Computed values

Ni2 Sn1 Zn1 (space group Fm3̄m)
functional: r2SCAN meta-GGA
D_calc: 9.33 g/cc
cohesive energy E_c: 3.67 eV per atom
density of states at the Fermi level: 0.42 per eV per atom

Sc2OsZn (space group Fm-3m)
functional: r2SCAN meta-GGA
D_calc: 8.35 g/cc
energy relative to the most stable decomposition products: 24 meV per atom
cohesive energy E_c: 4.89 eV per atom
density of states at the Fermi level: 0.45 per eV per atom